Simulation summary

[PBE+D3(BJ)] InSn3 in I4/mmm: volume of the unit cell (Z = 2) = 218.2 Å³, volume per atom = 27.28 Å³
[DFT-PBEsol] Cd3HgS3Se in P4/mmm: volume of the unit cell = 165.0 Å³, number of formula units Z = 1
[DFT-r2SCAN] DyY2Ni in Pnma: volume of the unit cell = 421.9 Å³, number of formula units Z = 4, volume per atom = 26.37 Å³
[r2SCAN+rVV10] Na3Ce2PaSe6 in C2/m: volume of the unit cell = 647.3 Å³, number of formula units Z = 2
[OFR2] Hf2CrIn in P4/mmm: volume of the unit cell (Z = 1) = 74.09 Å³
[PET-OMat-S+D3(BJ) (machine-learned potential)] Ag2ZnCl4 in I-42m (remark: doubtful: it relaxed to a cell whose proportions differ from the given one's by over 8%): volume of the unit cell = 360.9 Å³, number of atoms in the cell = 14
[B3LYP] InF3 in R-3c: volume of the unit cell (hexagonal axes) = 405.8 Å³, number of formula units Z = 6, volume per atom = 16.91 Å³
[HISS] Ca4TaNbN6 in C2: volume of the unit cell = 364.5 Å³, number of formula units Z = 2, volume per atom = 15.19 Å³